DFT results

Q: What does DFT-PBEsol give for HfPd<sub>2</sub>Ga [No. 225] (fixed HfPd<sub>2</sub>Al cell)?
A: The mean distance to the nearest neighbour is 2.748 Å and the mean distance from the Ga site to its 8 nearest neighbours is 2.748 Å.

Task: estimate the DFT-PBE result for monoclinic AlGaO<sub>3</sub>(100) (17.7-Å-thick slab).
Answer: mean distance to the nearest neighbour 1.863 Å, distance between the film's outermost nuclei 15.85 Å and shortest distance between two atoms 1.821 Å